{"formula": "RbBaPO4", "sg": "Pnma", "case": "at 300 K", "xc": "r2SCAN", "force from third-order IFCs as % of that from second-order IFCs at classical thermal displacements": 14}
{"formula": "YCrTiO5", "sg": "No. 55", "case": "at 600 K", "xc": "r2SCAN+U", "force from third-order IFCs as % of that from second-order IFCs at classical thermal displacements": 20, "four-phonon percentage of the total scattering rate of heat-carrying phonons": 13, "percentage of lattice thermal conductivity from wave-like tunnelling": 31}